We ran DFT (r2SCAN) on Mg1 Na1 Sb1 in P4/nmm, tetragonal and found that its bulk modulus is 29 GPa.